Simulation summary

We ran r²SCAN on BaZn(SeO4)2 (R-3) (at 300 K) and found that its lattice thermal conductivity along the a axis within a single 100 nm grain is 1.9 W/mK, its κ$_L$ along b in a single 100 nm grain is 1.9 W/mK and its lattice thermal conductivity κ$_L$ of an individual 100 nm crystallite along the c axis is 1.3 W/mK.
When V$_2$CoIr$_9$ (P4/mmm) is calculated with r²SCAN, the modulus of rigidity is 208 GPa, the modulus of elasticity in tension is 515 GPa, the Poisson ratio (ν) is 0.24, the mass density is 19 g/cc, the bulk modulus B is 333 GPa and the A$_U$ is 0.33.
When LaAsO$_4$ (I4$_1$/a) (at 600 K) is calculated with r²SCAN, the 3rd-order/2nd-order force ratio in percent for thermal displacements with classical statistics is 21, the 100 × τ$_{4ph}$⁻¹/τ$_{total}$⁻¹ for heat-carrying modes is 7 and the percent of lattice heat conduction due to interband phonon tunneling is 12.
We ran r²SCAN+rVV10 on CsCaTmBr$_6$ (P312) and found that its mean Bader atomic volume of cesium is 40.2 Å³, its mean Bader atomic volume of calcium is 13.7 Å³, its mean Bader atomic volume of thulium is 14.7 Å³ and its mean Bader atomic volume of bromine is 42.8 Å³.